Computed values

* Ta2W3CN4 in P-6m2: DFT-PBEsol unit-cell volume 104.4 Å³, number of atoms in the cell 10, volume per atom 10.44 Å³
* SrLu2O4 in Cmcm: DFT-r2SCAN volume of the unit cell (Z = 4) 394.2 Å³
* SiC in P6_3/mmc: DFT-r2SCAN cell volume 33.21 Å³, number of atoms in the cell 4
* NaPb2SbTe4 in P2/m: r²SCAN+rVV10 volume of the unit cell 256.9 Å³, number of atoms in the cell 8
* Lu3Zn2P3S2 in R-3m: r²SCAN+rVV10 conventional cell volume (hexagonal axes, 30 atoms) 613.2 Å³
* Ba3TaSn2O9 in P4/mmm: DFT-PBE unit cell volume 224.9 Å³, number of formula units Z 1
* La3NS3 in Pnma: DFT-r2SCAN volume of the conventional unit cell (28 atoms) 680.7 Å³
* Na3YBr6 in P2_1/c: r²SCAN+rVV10 unit cell volume 573.2 Å³, number of atoms in the cell 20, volume per atom 28.66 Å³
* Sr4CaS5 in I4/mmm: DFT-PBEsol volume of the unit cell (20 atoms) 516.1 Å³, volume per atom 25.80 Å³
* Cs2MgZnAg2S4 in C222: DFT-r2SCAN volume of the unit cell (20 atoms) 540.4 Å³
* MoAg in Pmma: PET-OMAD-S (machine-learned potential) volume of the conventional unit cell (Z = 2) 63.09 Å³
* NiPd5Si3 in I-4m2: DFT-r2SCAN unit cell volume 266.7 Å³, number of formula units Z 2